Computed values

compound  symmetry  theory  result
A15 V3Pb  Pm-3n  rVV10  cell volume V (8 atoms) 128.6 Å³
Li21Pd16H21  I4/mmm  r²SCAN  cell volume 1146 Å³; number of formula units Z 2
AuAg7InSn  Pm  MACE-MPA-0 (machine-learned potential)  cell volume (Z = 1) 195.9 Å³; volume per atom 19.59 Å³
La2PtNiB2N2  P-4m2  LDA  unit cell volume (Z = 1) 105.2 Å³